Computed values

We ran r²SCAN on V12Ga3Si (Pmmm) and found that its volume is 13.4 Å3/atom.

When a (001)-oriented Sn₂Mg₃O₇ surface (Cmc2₁) is calculated with r²SCAN (remark: may be polar), the E_surf is 1.69 J m-2.

When holes in Na₃InP₂O₈ (C2/m) is calculated with r²SCAN + SOC, the thermopower S with 1e+18 carriers/cm³ at 300 K is 607 uV/K, the thermopower S with 1e+19 carriers/cm³ at 300 K is 410 uV/K, the thermopower S with 1e+20 carriers/cm³ at 300 K is 220 uV/K and the thermopower S with 1e+21 carriers/cm³ at 300 K is 85 uV/K.

We ran r²SCAN with HSE06 band edges on the nitrogen self-interstitial in β-Al₂Ca₃N₄ and found that its emission linewidth at 300 K for electron capture by the 0 charge state is 0.63 eV.

When Ca₃GeSe₄ (R3̄m) is calculated with Meep, on r²SCAN+rVV10 with the gap of HSE06, the 193 nm extinction ratio as a wire-grid polarizer is 16.2 dB and the optical transmission through the wire-grid polarizer (WGP) at 193 nm is 27 %.

When NaMn2Cr3S8 (R3m) is calculated with HSE06, the calculated electronic band gap is 0.47 eV.

When GaYI₂Cl₂ (P1̄) (+2% biaxial strain in the (001) plane, other dimensions held) is calculated with rVV10, the mh* (harmonic average over directions) is 0.748 mₑ, the strain energy per atom is 2.847 meV atom⁻¹ and the average in-plane stress (σxx + σyy)/2 (tensile > 0) is 0.602 GPa.

We ran HSE06 + SOC on holes in Ta₂O₅ (Pbam) (remark: The holes are so heavy that they may hop rather than move in bands, which the calculation assumes) and found that its maximum power factor divided by relaxation time at 300 K is 9.2 ×10¹⁰ W/(m K² s), its maximum power factor divided by relaxation time at 600 K is 17 ×10¹⁰ W/(m K² s) and its maximum power factor divided by relaxation time at 900 K is 21 ×10¹⁰ W/(m K² s).